DFT-PBEsol predicts that SrFeAlSe4 in P4/nbm has an a-axis length of 7.687 angstrom, a c lattice constant of 6.056 angstrom, a mass per unit volume of 4.514 g/cm3, an average nearest-neighbor distance of 2.514 angstrom, a shortest Al–neighbor distance in the first coordination shell of 2.405 angstrom and a longest Al–neighbour distance in the first coordination sphere of 2.405 angstrom.
DFT-r2SCAN predicts that distrontium cerium oxide in Pbam (300 K) has a frequency below which phonons contribute 50% of κL of 62 cm-1 and a frequency below which phonons contribute 90% of κL of 157 cm-1.
DFT-r2SCAN gives cotunnite hafnium dioxide in Pnma a frequency of the lowest Γ-point optical mode (negative values denote imaginary frequencies) of 83.10 cm-1, a direction-averaged optical dielectric constant of 5.317 and a mean long-wavelength refractive index of 2.306. When HfO2 (phase not stated) is measured, the electronic permittivity is 4 (refractive index squared) and the refractive index is 1.95 (infrared).
r²SCAN with HSE06 band edges gives interstitial H in SrY2O4 in Cmcm (in the growth that favours it most) a defect formation energy at mid-gap of 0.22 eV.
r²SCAN+U predicts that Na2Tl2CoF6 in C2/m has a ΔE_hull of 51 meV/atom, a mass per unit volume of 5.84 g/cm3 and a formation energy with SOC of -2.343 eV per atom.
DFT-r2SCAN predicts that CoRh3Pt2 in C2/m has a mass per unit volume of 15 g/cm3.
DFT-r2SCAN predicts that Sr3Pd7In2 in R-3m (remark: metallic, and in good metals electrons carry most of the heat) has a ratio of bulk to shear moduli (K/G) of 2.51, a speed of sound (longitudinal) of 4.03 km s⁻¹, a vt of 2.05 km s⁻¹, a mean acoustic wave velocity of 2.30 km s⁻¹, a Debye temperature TD of 249 K and a minimum phonon thermal conductivity of 0.60 W m-1 K-1.
r²SCAN shifted to the HSE06 gap gives LiLa4PdO8 in Cmmm a long-wavelength refractive index of 2.50, an electronic part of the relative permittivity (εel) of 6.26, a refractive index at 589 nm of 1.68, a Δn(λ → ∞) of 0.509, a birefringence value (Δn) at λ = 589 nm of 0.474 and an energy at which direct absorption first reaches 1 per micrometre of 1.24 eV.
DFT-r2SCAN predicts that Y7Ir3 in P63mc has an interband part of Im ε(ω) at a photon energy of 3 eV of 13 and an interband part of Im ε(ω) at a photon energy of 5 eV of 6.5.
DFT-r2SCAN predicts that Bi6Cr2O15 in Ccc2 has an average volume per atom of 16.0 Å3/atom.
vdW-DF3-opt1 predicts that WPtNi in I4mm has an average volume per atom of 13.7 Å3/atom.
DFT-r2SCAN predicts that Ba4PbTeSe4 in I4/m has a mass per unit volume of 5.444 g/cm3, an average nearest-neighbor distance of 3.258 angstrom, an a-axis length of 10.53 angstrom, a c lattice constant of 6.609 angstrom and an average Ba-site bond length (6 nearest neighbors) of 3.333 angstrom.
DFT-r2SCAN predicts that Sc4CoNi2Pt in R-3m has a maximum ρλ over the transport axes of 44.3 ×10⁻¹⁶ Ω m².
Meep, on r²SCAN predicts that LaPdGa6 in P4/mmm has an ER of the wire-grid polarizer (WGP) at 193 nm of 12.0 dB and a WGP transmission T (λ = 193 nm) of 28 %.
DFT-r2SCAN gives KEr2Cu3Se5 in Cmcm (remark: 4f levels left out) a ΔE_hull of 9 meV/atom and a mass per unit volume of 6.51 g/cm3.
r²SCAN+rVV10 gives GaAl4Sb5 in R3m an average volume per atom of 29.0 Å3/atom.
DFT-r2SCAN gives La2MgRh4Ga3 in P-4m2 an average volume per atom of 19.1 Å3/atom.
r²SCAN+rVV10 predicts that RhPS4 in P-1 (at 600 K) has a lattice contribution to the thermal conductivity parallel to a of 11 W m-1 K-1, a phonon thermal conductivity along b of 0.69 W m-1 K-1 and a c-axis phonon thermal conductivity kph of 0.89 W m-1 K-1.
DFT-HSE06 predicts that Ca3Hf2Te7 in I4/mmm has a computed band gap Eg of 0.00 eV.
DFT-r2SCAN predicts that Mg2TaN3 in C2/c (600 K) has a median velocity of phonons carrying heat along the best-conducting direction of 3.2 km s⁻¹ and a median τph (heat carriers, highest-κ direction) of 18 ps.
r²SCAN+rVV10 predicts that Cs2MgNp2S6 in C2/m has an enthalpy of formation of -1.76 eV per atom.
DFT-r2SCAN gives Ti15CrAl16 in P4/mmm a G-modulus of 75 GPa and a Young's modulus E of 183 GPa.
DFT-r2SCAN predicts that HfV2 in P63/mmc has a 5d-projected electron count per Hf site in the occupied bands of 3.1, an occupied Hf 5d band center relative to the Fermi level of -1.38 eV, a 3d-projected electron count per V site in the occupied bands of 4.0 and an occupied V 3d band center relative to the Fermi level of -1.19 eV.
DFT-HSE06 gives C15H18Cl2S2 in C2/c a computed band gap Eg of 4.41 eV.
DFT-r2SCAN predicts that Ce2Fe12P7 in P-6 has a B0 of 143 GPa.
r²SCAN+rVV10 predicts that KZnF3 (110) deposited on La2TiO5 (001), coincidence cell 2 has an interfacial work of separation of 1.14 J/m2, a minimum distance across the interface d_min of 1.95 angstrom and an interface dipole Δ of 1.59 eV.
DFT-r2SCAN predicts that the Zn_Al-Va_Al complex in sapphire (aluminium oxide) (remark: Zn_Al–v_Al(+1) can rearrange into a lower defect; Zn_Al–v_Al can rearrange into a lower defect; the host may rearrange around v_Al(+1); v_Al can rearrange into a lower defect) has a complex binding energy ((Zn_Al–Va_Al)[1+] formed from Zn_Al[0] + Va_Al[1+], positive means attraction) of 0.35 eV.
DFT-HSE06 gives ZrNbN2 in P4/mmm an average volume per atom of 11.2 Å3/atom.
DFT-r2SCAN gives Pr2Ni3Rh in R-3m a G-modulus of 36 GPa and a Young's modulus E of 99 GPa.
DFT-r2SCAN gives CsPbBO3 in P213 a ΔE_hull of 4 meV/atom, a cohesive energy of 5.07 eV per atom, a mass per unit volume of 5.14 g/cm3 and a formation energy with SOC of -1.993 eV per atom.
HSE06 with spin–orbit coupling gives Ba2Ca2Bi2Se in I4/mmm a ratio of electrical conductivity to relaxation time at 300 K without doping of 0.00022 ×10¹⁸ per Ω m s, a ratio of electrical conductivity to relaxation time at 600 K without doping of 0.049 ×10¹⁸ per Ω m s and a ratio of electrical conductivity to relaxation time at 900 K without doping of 0.36 ×10¹⁸ per Ω m s.
DFT-HSE06 gives a (110) slab of ThAu2In (thickness ≈ 12 Å) an E_vac − EF of 4.01 eV.